{"formula": "Pd2Zn2In", "sg": "P4/mbm", "xc": "r2SCAN", "average Bader volume of Pd [Å^3]": 18.3, "average Bader volume of Zn [Å^3]": 12.6, "average Bader volume of In [Å^3]": 18.7}
{"formula": "Mg₃Sc₂Y₃", "sg": "Immm", "xc": "r2SCAN", "average Bader volume of Y [Å^3]": 25.5, "average Bader volume of Sc [Å^3]": 23.5, "average Bader volume of Mg [Å^3]": 31.0}
{"formula": "CoO₆PdY₂", "sg": "P2₁/c", "xc": "r²SCAN+U", "average Bader volume of Y [Å^3]": 12.0, "average Bader volume of Co [Å^3]": 8.4, "average Bader volume of Pd [Å^3]": 10.8, "average Bader volume of O [Å^3]": 11.8}
{"formula": "PtSi₃Y₂", "sg": "P6/mmm", "xc": "r2SCAN", "average Bader volume of Y [Å^3]": 15.3, "average Bader volume of Pt [Å^3]": 27.9, "average Bader volume of Si [Å^3]": 19.5}
{"formula": "Al₂Br₈GaK", "sg": "R3̄", "xc": "r²SCAN+rVV10", "average Bader volume of K [Å^3]": 25.2, "average Bader volume of Ga [Å^3]": 24.9, "average Bader volume of Al [Å^3]": 5.3, "average Bader volume of Br [Å^3]": 40.7}
{"formula": "CaO₅Se₂", "sg": "Pbca", "xc": "r2SCAN", "average Bader volume of Ca [Å^3]": 12.1, "average Bader volume of Se [Å^3]": 15.0, "average Bader volume of O [Å^3]": 15.8}
{"formula": "CoIr₃Si₄Y₂", "sg": "P4̄m2", "xc": "r2SCAN", "average Bader volume of Y [Å^3]": 14.2, "average Bader volume of Co [Å^3]": 13.8, "average Bader volume of Ir [Å^3]": 25.0, "average Bader volume of Si [Å^3]": 11.1}
{"formula": "C₇H₆N₄S", "sg": "P1̄", "xc": "r²SCAN+rVV10", "average Bader volume of C [Å^3]": 9.1, "average Bader volume of H [Å^3]": 6.6, "average Bader volume of N [Å^3]": 15.8, "average Bader volume of S [Å^3]": 21.5}
{"formula": "C₂₀H₃₄N₄O₈", "sg": "P1̄", "xc": "r²SCAN+rVV10", "average Bader volume of C [Å^3]": 8.0, "average Bader volume of H [Å^3]": 4.7, "average Bader volume of O [Å^3]": 17.6, "average Bader volume of N [Å^3]": 14.2}
{"formula": "K3Hg2PaSe6", "sg": "C2/m", "xc": "r²SCAN+rVV10", "average Bader volume of K [Å^3]": 21.7, "average Bader volume of Hg [Å^3]": 25.7, "average Bader volume of Pa [Å^3]": 20.3, "average Bader volume of Se [Å^3]": 36.2}
{"formula": "Cu₂Pt₅Rh", "sg": "Pbam", "xc": "r2SCAN", "average Bader volume of Rh [Å^3]": 13.9, "average Bader volume of Pt [Å^3]": 16.0, "average Bader volume of Cu [Å^3]": 9.9}
{"formula": "Cr₂RuSe₄", "sg": "P1̄", "xc": "r2SCAN", "average Bader volume of Cr [Å^3]": 10.1, "average Bader volume of Ru [Å^3]": 15.2, "average Bader volume of Se [Å^3]": 27.3}